PBE+U run on Rb4CdNi3F12 (R-3m) finished: volume of the unit cell (hexagonal axes, Z = 3) = 977.4 Å³
r2SCAN run on KInH₂ (potassium indium hydride) (Cmcm) (remark: doubtful: two programs disagree under PBEsol) finished: volume of the unit cell = 346.6 Å³, number of atoms in the cell = 16, volume per atom = 21.66 Å³
PBE run on MgCN2 (R-3m) finished: volume of the unit cell (hexagonal axes) = 133.8 Å³, number of atoms in the cell = 12, volume per atom = 11.15 Å³
r2SCAN run on MgAl₄Ti₅N₁₀ (magnesium aluminum titanium nitride) (P3m1) finished: volume of the unit cell (40 atoms) = 396.4 Å³
optPBE-vdW run on Ba₂LuPO₆ (Fm3̄m) finished: volume of the unit cell = 519.0 Å³, number of formula units Z = 4
r2SCAN run on V₂RuSi (vanadium ruthenium silicide) (Pma2) finished: volume of the unit cell (Z = 4) = 204.0 Å³, volume per atom = 12.75 Å³
r2SCAN run on Hf3Nb3H (Pmm2) finished: volume of the unit cell = 124.0 Å³, number of formula units Z = 1, volume per atom = 17.72 Å³
PET-OMat-S (machine-learned potential) run on delta′-LiAl₃ finished: volume of the unit cell = 65.01 Å³, number of atoms in the cell = 4